{"formula": "Mg3NiRh2In3", "sg": "P-62m", "xc": "r2SCAN meta-GGA", "partial DOS of Ni 3d states at EF per eV and Ni atom": 0.49, "partial DOS of Rh 4d states at EF per eV and Rh atom": 0.45, "partial DOS of In 5s states at EF per eV and In atom": 0.090, "partial DOS of In 5p states at EF per eV and In atom": 0.44}
{"formula": "orthorhombic ordered Ga₀.₂Al₀.₈N", "sg": "Immm, #71", "xc": "SCAN", "remark": "doubtful: it includes the strain energy of another functional's geometry", "enthalpy of formation [eV atom⁻¹]": -1.25}
{"formula": "cubic Sr₂ZrSnO₆", "sg": "Fm3̄m, #225", "xc": "r2SCAN meta-GGA", "Sr-site Vzz [×10²¹ V/m²]": 0.00, "Zr-site Vzz [×10²¹ V/m²]": 0.00, "Sn-site Vzz [×10²¹ V/m²]": 0.00, "O-site Vzz [×10²¹ V/m²]": 3.37, "O-site field-gradient asymmetry parameter": 0.00, "absolute value of eQV_zz/h at the oxygen nucleus [MHz]": 2.09}
{"formula": "rhombohedral Ba₆PdAgAu₂", "sg": "R3, #146", "xc": "r2SCAN meta-GGA", "Pd-site Vzz [×10²¹ V/m²]": -0.46, "Pd-site field-gradient asymmetry parameter": 0.00, "absolute value of eQV_zz/h at the palladium nucleus [MHz]": 7.42, "highest ν_NQR(Pd) [MHz]": 2.23, "Ag-site Vzz [×10²¹ V/m²]": -0.56, "Ag-site field-gradient asymmetry parameter": 0.00}
{"formula": "monoclinic Cu₃POSe₃", "sg": "Cm, #8", "case": "electrons in the conduction band", "xc": "r2SCAN + SOC", "remark": "The undoped crystal's own electrons and holes change the coefficient by 10 μV/K or more up to 10¹⁸ per cm³ at 600 K and up to 10¹⁹ at 900 K, and the second set's often at heavier doping and lower temperature too. Those values hang on the gap, and on giving electrons and holes the same relaxation time. r2SCAN usually makes a gap too narrow. HSE06 gives these bands a gap of 1.28 eV", "Seebeck coefficient at 600 K and a carrier concentration of 1e+18 cm⁻³ [μV/K]": -432, "Seebeck coefficient at 600 K and a carrier concentration of 1e+19 cm⁻³ [μV/K]": -271, "Seebeck coefficient at 600 K and a carrier concentration of 1e+20 cm⁻³ [μV/K]": -151, "Seebeck coefficient at 600 K and a carrier concentration of 1e+21 cm⁻³ [μV/K]": -72}
{"formula": "CsK2TeF", "sg": "P4/mmm", "xc": "r2SCAN+rVV10", "ab-plane effective electron mass [mₑ]": 0.46, "electron effective mass along c [mₑ]": 0.21}
{"formula": "hexagonal Sc₃RhAl₃Sn₂", "sg": "P6̄2m, #189", "case": "(101̄0) surface, thickness t = 18.0 Å", "xc": "HSE06 hybrid DFT", "workfunction [eV]": 3.79}
{"formula": "cubic Mn₂OsSn", "sg": "F4̄3m, #216", "xc": "SCAN", "DOS within ~0.2 eV of EF [states/eV per atom]": 0.385, "mean magnitude of the group velocity on the Fermi surface [10⁵ m/s]": 3.971, "spin polarisation in the vicinity of the Fermi level [%]": 12.54, "largest on-site spin moment [μB]": 3.983}
{"formula": "tetragonal Sr₂CaZn₃Sn₄", "sg": "P4̄m2, #115", "xc": "r2SCAN meta-GGA", "enthalpy of formation [eV atom⁻¹]": -0.46}
{"formula": "triclinic Cu₃Ga₉O₁₆", "sg": "P1̄, #2", "case": "(100) surface", "xc": "r2SCAN+U+rVV10", "surface energy per unit area [J/m²]": 0.77}
{"formula": "rhombohedral CaAuAl₄Ge₂", "sg": "R3̄m, #166", "xc": "r2SCAN meta-GGA", "electronic density of states N(EF) with SO coupling [per eV per atom]": 0.15}
{"formula": "orthorhombic Co₂Pd₂Pt", "sg": "Immm, #71", "xc": "r2SCAN meta-GGA", "volume [Å³/atom]": 13.7}
{"formula": "MgHgS2", "sg": "P-4m2", "case": "at 1 GPa", "xc": "r2SCAN meta-GGA", "volume [Å³/atom]": 23.9}
{"formula": "orthorhombic LaPd₂In₅", "sg": "Immm, #71", "xc": "r2SCAN meta-GGA", "DOS(EF) [per eV per atom]": 0.36}
{"formula": "Ti6MnSb2", "sg": "P-62m", "xc": "r2SCAN meta-GGA", "worst-axis ρ0λ [×10⁻¹⁶ Ω m²]": 86.5}
{"formula": "monoclinic BaCuSbTe₃", "sg": "P2₁/m, #11", "xc": "r2SCAN+rVV10", "hole effective mass along b [mₑ]": 0.31, "mh* (∥ a) [mₑ]": 18, "out-of-plane hole effective mass (⊥ ab) [mₑ]": 24}
{"formula": "tetragonal strontium lanthanum gallate", "sg": "I4mm, #107", "xc": "r2SCAN meta-GGA", "shear modulus [GPa]": 79.1, "Young's modulus [GPa]": 203, "transverse contraction ratio": 0.28, "mass per unit volume [g/cm^3]": 6.42, "incompressibility K [GPa]": 155, "Ranganathan–Ostoja-Starzewski anisotropy index": 0.13, "observed": "SrLaGaO4 (K2NiF4 type, I4/mmm): density = 6.388 g/cm³"}
{"formula": "hexagonal Ta₂GeB", "sg": "P6₃/mmc, #194", "xc": "r2SCAN meta-GGA", "free-carrier plasma energy without interband screening [eV]": 4.84, "minimum Drude plasma frequency over polarization directions [eV]": 3.79, "position of the lowest plasmon resonance [eV]": 20.38, "absorptance averaged over the solar spectrum in the opaque limit [%]": 48, "daylight transmittance of a 10 nm film [%]": 27, "hyperbolic bandwidth [eV]": 0.00}
{"formula": "cubic caesium lead chloride", "xc": "AM05", "shear modulus (isotropic average) [GPa]": 9.63, "orientation-averaged Young's modulus [GPa]": 25.2, "effective isotropic Poisson ratio": 0.310, "elastic stiffness constant C11 [GPa]": 50.9, "elastic stiffness constant C12 [GPa]": 7.7, "elastic stiffness constant C13 [GPa]": 7.7, "observed": "shear modulus = 5.67 GPa (cubic perovskite, 323 K, Hill average of single-crystal constants, pulse ultrasonic elastic constants), Poisson's ratio = 0.373 (cubic perovskite, 323 K, Hill average of single-crystal constants, pulse ultrasonic elastic constants)"}
{"formula": "monoclinic C₁₃H₁₆N₂O₂", "sg": "Cc, #9", "xc": "r2SCAN+rVV10 shifted to the HSE06 gap", "refractive index for 589 nm light polarised at an angle of 36° to the a-axis": 1.75, "refractive index along the b axis at 589 nm": 1.83, "principal refractive index at 589 nm (axis inclined 23° to c)": 1.83}
{"formula": "tetragonal Ta₅Se₂", "sg": "I4/mmm, #139", "xc": "r2SCAN meta-GGA", "Drude plasma frequency [eV]": 3.6, "root mean square electron velocity on the Fermi surface [×10⁶ m/s]": 0.37, "Allen–Dynes logarithmically averaged phonon energy [meV]": 11, "Allen–Dynes root-mean-square phonon frequency ω2 [meV]": 14, "Eliashberg function moment 2∫ω α²F(ω) dω [meV²]": 160, "phonon energy ħω where cumulative λ(ω) reaches λ/2 [meV]": 11}
{"formula": "tetragonal BaAgZn₆", "sg": "P4/mmm, #123", "xc": "GGA-PBEsol", "DOS within ~0.2 eV of EF [states/eV per atom]": 0.484}
{"formula": "orthorhombic HfSi₃", "sg": "Cmcm, #63", "xc": "r2SCAN meta-GGA", "volume [Å³/atom]": 16.1}
{"formula": "monoclinic Ca₃AgGa₃", "sg": "C2/m, #12", "xc": "r2SCAN meta-GGA", "ε2^inter(3 eV)": 6.8, "ε2^inter(5 eV)": 5.5}